Calculated properties

Within r2SCAN, the TaRh3/InAs(110) interface is found to have an interface energy of 1.06 J/m².
the Ba/GaN(10-10) interface was studied in r2SCAN, where its interface energy equals 0.30 J/m².
Within r2SCAN, the YRh2/GaN(0001) interface is found to have an interface energy of 0.81 J/m².
Within r2SCAN, the Be/Ge(111) interface is found to have an interface energy of 1.32 J/m².
the Zr5Si3/Si(111) interface, with segregated Se was studied in r2SCAN, where its interface energy equals 0.37 J/m².
Hf2Si on GaN(000-1) was studied in r2SCAN, where its interface energy equals -2.17 J/m².
Within r2SCAN, the Ag3Sn/β-Ga2O3(100) interface is found to have an interface energy of 1.13 J/m².
the AuCu3/3C-SiC(100) interface was studied in r2SCAN, where its interface energy equals 1.71 J/m².
the Ti5Ge3/AlN(000-1) interface was studied in r2SCAN, where its interface energy equals 1.09 J/m².
the Ta3Au/GaP(110) interface was studied in r2SCAN, where its interface energy equals 0.73 J/m².
Within r2SCAN, Cd on c-BN(110) is found to have an interface energy of 3.17 J/m².
Within r2SCAN, YSi on BeTe(110) is found to have an interface energy of -0.92 J/m².
Within r2SCAN, the HfAl3/β-Ga2O3(-201) interface is found to have an interface energy of -2.96 J/m².
the ScAs/InP(100) interface was studied in r2SCAN, where its interface energy equals 0.47 J/m².
Within r2SCAN, the ScSi/ZnTe(001) interface is found to have an interface energy of -0.42 J/m².
the ZrRu2/6H-SiC(0001) interface was studied in r2SCAN, where its interface energy equals 0.88 J/m².
Nb on BAs(001) was studied in r2SCAN, where its interface energy equals 0.161 J/m².
Within r2SCAN, the YAu/ZnO(10-10) interface is found to have an interface energy of -3.77 J/m².
Within r2SCAN, the Er/BeTe(110) interface is found to have an interface energy of -2.36 J/m².
Within r2SCAN, the Mo3Si/CdZnTe2(001) interface is found to have an interface energy of 1.77 J/m².
the Ti5Ge3/α-Ga2O3(11-20) interface was studied in r2SCAN, where its interface energy equals -3.12 J/m².
the Ni2B/F-terminated diamond(111) interface was studied in r2SCAN, where its interface energy equals -3.06 J/m².
Within r2SCAN, PdGe on AlGaN2(0001) is found to have an interface energy of 1.57 J/m².
Pt on 4H-SiC(0001) was studied in r2SCAN, where its interface energy equals -2.17 J/m².
Within r2SCAN, the SrVO3/SiGe(100) interface is found to have an interface energy of -1.28 J/m².
Within r2SCAN, the ZrPt3/AlN(000-1) interface is found to have an interface energy of 1.86 J/m².
the TaC/CdTe(110) interface was studied in r2SCAN, where its interface energy equals 1.27 J/m².
Within r2SCAN, the LaSi2/BeTe(110) interface is found to have an interface energy of -0.0822 J/m².
Within r2SCAN, ZrRu on Cd2SeTe(110) is found to have an interface energy of 0.60 J/m².
the PdGe/SiGe(110) interface was studied in r2SCAN, where its interface energy equals 0.961 J/m².
the Ba/InGaAs2(001) interface was studied in r2SCAN, where its interface energy equals -2.10 J/m².
OsO2 on GaN(000-1) was studied in r2SCAN, where its interface energy equals -1.04 J/m².